CdCs3Br5 (space group I4/mcm) by SevenNet-0 (machine-learned potential) → cell volume V 1574 Å³, number of atoms in the cell 36
Hg4As5P3 (space group P1) by HSE → unit cell volume 310.1 Å³, number of formula units Z 1, volume per atom 25.84 Å³
Ti2Sb (space group I4/mmm) by r²SCAN → unit cell volume 226.8 Å³, number of formula units Z 4, volume per atom 18.90 Å³
Si7C3Ge4 (space group R3m) by PET-OMat-S (machine-learned potential) → conventional cell volume (hexagonal axes) 687.2 Å³, number of atoms in the cell 42
Ni3Co (space group R-3m) by r²SCAN → unit cell volume (hexagonal axes, Z = 3) 126.6 Å³, volume per atom 10.55 Å³
ZnSbAs (space group P3m1) by GGA-PBEsol → unit cell volume 62.96 Å³, number of formula units Z 1, volume per atom 20.99 Å³
La2WO7 (space group C2/c) by r2SCAN+rVV10 → cell volume V (80 atoms) 1128 Å³, volume per atom 14.10 Å³
β-MoGe2 (space group I4/mmm) by PET-OMat-S (machine-learned potential) → unit-cell volume 92.29 Å³, number of formula units Z 2, volume per atom 15.38 Å³
Nb3N2 (space group R-3c) by GGA-PBEsol → unit cell volume (hexagonal axes) 365.4 Å³, number of atoms in the cell 30, volume per atom 12.18 Å³
Nb3C2N (space group P-3m1) by r²SCAN → volume of the unit cell 66.54 Å³, number of formula units Z 1
Mg6SeO5 (space group P31m) by PET-OMAD-S+D3(BJ) (machine-learned potential) → unit-cell volume (12 atoms) 159.6 Å³
La2Te2S (space group R-3m) by vdW-DF2 → unit cell volume (hexagonal axes) 585.8 Å³, number of atoms in the cell 15
SnFeCaSrO6 (space group F-43m) by r²SCAN → cell volume V 486.1 Å³, number of atoms in the cell 40
Mo2Se3Te (space group Pmm2) by MACE-MPA-0+D3(BJ) (machine-learned potential) → cell volume V 257.2 Å³, number of formula units Z 2, volume per atom 21.44 Å³
AlMoTi4 (space group Cmmm) by r²SCAN → volume of the conventional unit cell 195.6 Å³, number of formula units Z 2
ScRbO2 (space group P6_3/mmc) by HSE → cell volume (8 atoms) 116.9 Å³